DFT (r2SCAN) gives LaPdAl₅ in No. 123 an interband ε2 (0.5 eV) of 24, an interband ε2 (0.75 eV) of 24, an interband ε2 (1 eV) of 26, an interband ε2 (1.25 eV) of 25, an interband ε2 (1.5 eV) of 20 and an interband ε2 (2 eV) of 22.

DFT (r2SCAN) gives Sc₃TiCo₄ in No. 123 an interband ε2 (0.5 eV) of 30, an interband ε2 (0.75 eV) of 20, an interband ε2 (1 eV) of 16, an interband ε2 (1.25 eV) of 14, an interband ε2 (1.5 eV) of 14 and an interband ε2 (2 eV) of 18.

r2SCAN+U gives CoMnF6 in P-1 a largest atomic moment of 3.26 μB, a magnetisation of 0.00 T and a lead of parallel spins over the best other order of -15 meV per magnetic atom.

hybrid DFT (HSE06) gives TlPu₂Cl₆ in No. 162 a calculated least direct gap of 0.58 eV.